r2SCAN+U gives Ti6O11 (P-1) a conduction-band density-of-states effective mass of 2.3 m0, an effective density of states at the conduction band edge at 300 K of 9e+19 cm^-3, an energy separation to the next conduction band of the same spin of 0.00 eV, a separation between E$_c$↑ and E$_c$↓ of 0.07 eV, a hole eff. mass of 7.3 m0 and a hole DOS mass m$_{dh}$ of 3.4 m0.
LDA gives Co1 Pd2 Sn4 (C2/m, #12) a computed VBM–CBM gap of 0.00 eV.
HSE06 + spin-orbit coupling predicts that TaCoSi (Pnma) has an intrinsic conductivity per unit relaxation time (σ/τ) at T = 300 K of 57 ×10¹⁸ per Ω m s, an intrinsic conductivity per unit relaxation time (σ/τ) at T = 600 K of 61 ×10¹⁸ per Ω m s and an intrinsic conductivity per unit relaxation time (σ/τ) at T = 900 K of 66 ×10¹⁸ per Ω m s.
r2SCAN predicts that ordered Ba$_{0.5}$Sr$_{1.5}$In (Pmc2$_1$, #26) has an average volume per atom of 41.1 Å3/atom.
HSE06 gives quartz-type BAsO$_4$ (P3$_1$21, #152) a high-frequency dielectric constant ε$_∞$ of 2.97, a RI of 1.72, a Δn of 0.035, a reflectance in the transparent region below the gap of 0.070 and an electronic polarizability α$_e$ of 5.87 Å³ per formula unit. Measurements on BAsO4 (tetragonal, I-4) find a refractive index of 1.68 (at 589 nm).
r2SCAN+U predicts that NiMnTeO6 (P42nm) has a VB effective density of states at 300 K of 2.2e+20 cm^-3, a ΔE to next VB (same spin) of 0.00 eV and an energy distance to the opposite-spin VBM of 0.15 eV.
rVV10 gives Nb5 Ru1 (P4/mmm, #123) (-0.8% uniaxial deformation along [100]) a near-Fermi-level density of states (DOS, window half-width ≈ 0.2 eV) of 0.832 states/eV per atom, a strain energy per atom of 0.675 meV atom⁻¹ and a σ (uniaxial, tension positive) of -1.343 GPa.
r2SCAN predicts that Au1 Mg5 Zn2 (Fmmm, #69) has a near-Fermi-level density of states (DOS, window half-width ≈ 0.4 eV) of 0.295 states/eV per atom.
r2SCAN gives MgAuAs (P63mc) a DOS at E$_F$ with SOC of 0.06 per eV per atom.
r2SCAN predicts that La2 Mn1 S5 Sc1 (Cmc2$_1$, #36) has a computed VBM–CBM gap of 0.00 eV.
r2SCAN+rVV10 gives Ni1 S6 Ta2 (C2/m, #12) a rigidity modulus of 26.8 GPa, an elastic modulus (E) of 67.7 GPa, a transverse contraction ratio of 0.26, a D$_{calc}$ of 5.94 g/cm³, a bulk modulus B of 32.9 GPa and an A^U of 5.6.
r2SCAN+U+rVV10 shifted to the HSE06 gap predicts that Cl9 Cs1 Mn3 Tl2 (R$\bar{3}$m, #166) has a direct absorption onset at α = 1 μm⁻¹ of 4.99 eV, a computed onset energy in excess of the band gap E$_g$ of 0.32 eV, a direct absorption onset at α = 10 μm⁻¹ of 5.49 eV, an optical absorption coefficient for vertical transitions at a wavelength of 589 nm of 0.00 per μm and a η$_{max}$ of an ideal 0.5 μm thick solar cell (direct transitions only) of 0.0 %.
r2SCAN predicts that Rh1 Sn1 Te1 (P2$_1$/c, #14) (remark: doubtful: the gap is so narrow that the bands may be inverted) has a directionally averaged hole effective mass (harmonic mean) of 0.253 m0.
r2SCAN gives YAgSe2 (P-3m1) a conduction-band density-of-states effective mass of 2.4 m0, an effective density of states at the conduction band edge at 300 K of 9.3e+19 cm^-3, a ΔE to next CB of 1.42 eV, a hole eff. mass of 0.46 m0, a hole DOS mass m$_{dh}$ of 0.87 m0 and a VB effective density of states at 300 K of 2e+19 cm^-3.
r2SCAN+rVV10 gives P4/mmm TiAl(110) on Pmmn RuB2(110) a W$_{sep}$ of 3.75 J m⁻², a d$_{min}$ (film–substrate) of 2.19 Å and a contact potential difference (CPD) of -1.26 eV.
r2SCAN gives the Be 1s core level of BeTe (F-43m) (reference: beryllium, in space group 194) a binding energy relative to the valence band maximum of 112.29 eV, a BE shift of 0.49 eV, an initial-state shift of 0.37 eV and a screening contribution to ΔE$_B$ of 0.12 eV.
r2SCAN gives C2 In1 Si1 Zr4 (P$\bar{6}$m2, #187) a real part of the dielectric constant at a wavelength of 633 nm of 0.56 and an optical dielectric constant (imaginary part, 633 nm) of 18.
r2SCAN + spin-orbit coupling gives conduction electrons in F6 Li2 Zr1 (C2/c, #15) (remark: The electrons are so heavy that they may hop rather than move in bands, which the calculation assumes) a thermoelectric power at 600 K and a carrier density of 1e+18 cm⁻³ of -814 μV K⁻¹, a thermoelectric power at 600 K and a carrier density of 1e+19 cm⁻³ of -616 μV K⁻¹, a thermoelectric power at 600 K and a carrier density of 1e+20 cm⁻³ of -417 μV K⁻¹ and a thermoelectric power at 600 K and a carrier density of 1e+21 cm⁻³ of -215 μV K⁻¹.
r2SCAN+rVV10 predicts that Fr2 P2 Pt1 (Cmcm, #63) has an energy offset between the first and second valence bands of 0.52 eV.
r2SCAN predicts that La1 Pd1 Pt1 Si2 (P4/nmm, #129) has a real part of the dielectric constant at a wavelength of 633 nm of -1.2 and an optical dielectric constant (imaginary part, 633 nm) of 11.
r2SCAN with HSE06 band edges gives the sodium vacancy (VNa) in ordered Rb$_{0.5}$Na$_{0.5}$ZnP (P$\bar{3}$m1, #164) (at the allowed chemical potentials that minimize its formation energy) a ΔH$_f$ (E$_F$ = E$_{VBM}$ + E$_g$/2) of 0.67 eV.
r2SCAN+rVV10 with HSE06 band edges predicts that antisite cesium on the cadmium sublattice (CsCd) in Cd1 Cs1 Ho1 Te3 (Cmcm, #63) (remark: 4f levels left out) has a transition level ε(+/0) measured from the VBM of 0.41 eV and a donor ionization energy (+/0) of 1.79 eV.
r2SCAN+U+rVV10 gives Ca1 Cl5 K1 Mn1 (C2/c, #15) a conduction-band density-of-states effective mass of 0.62 m0, an effective density of states at the conduction band edge at 300 K of 1.2e+19 cm^-3, an energy separation to the next conduction band of the same spin of 0.02 eV, a separation between E$_c$↑ and E$_c$↓ of 0.09 eV, a hole eff. mass of 3.0 m0 and a hole DOS mass m$_{dh}$ of 1.7 m0.
r2SCAN shifted to the HSE06 gap gives Mn1 O8 Pu1 Sc2 (Cmmm, #65) a static refractive index n(0) of 2.47, a high-frequency dielectric constant ε$_∞$ of 6.08, an index of refraction n for 589 nm light of 2.78, a birefringence in the long-wavelength limit of 0.442, a birefringence Δn at 589 nm of 0.679 and a direct absorption onset at α = 1 μm⁻¹ of 2.20 eV.
r2SCAN + spin-orbit coupling predicts that KInCr2O8 (R-3) has a valence-band spin-splitting energy of 0.00 meV, an α (VB spin splitting) of 0.00 eV Å, a CB spin splitting of 0.00 meV and a spin-splitting parameter α of the conduction band of 0.00 eV Å.
r2SCAN predicts that amorphous Mg70Cu21Au9 (remark: a learned potential made the glass) has a material density of 4.22 g/cm³.
r2SCAN predicts that Lu1 Na1 P2 S6 (P$\bar{1}$, #2) has a maximum polar LO phonon wavenumber of 638 cm-1.
HSEsol gives rock-salt BaO (Fm$\bar{3}$m, #225) (remark: of the electrons alone, at long wavelengths) a RI of 1.93 and a Δn of 0.000. As measured, it has a refractive index of 1.98 (at 589.3 nm, 293 K).
r2SCAN gives MnCoSi2 (P21) a closest Co–Si contact distance of 2.26 Å and a closest Mn–Si contact distance of 2.31 Å.
HSE06 predicts that Co1 F6 Zn2 (C2/c, #15) has a magnitude of the largest Co magnetic moment within atomic spheres of 2.62 μ_B.
r2SCAN gives H1 Se1 Y1 (P$\bar{6}$m2, #187) a mean Y on-site force constant of 159 N/m, a mean H on-site force constant of 61 N/m and a mean Se on-site force constant of 120 N/m.
r2SCAN predicts that the V 2p level in Al1 O4 V2 (I4$_1$/amd, #141) (reference: vanadium, in space group 229) has a Fermi-level-referenced binding energy (BE) of 512.57 eV, a BE shift of 0.47 eV, an initial-state shift of -0.02 eV and a screening contribution to ΔE$_B$ of 0.49 eV.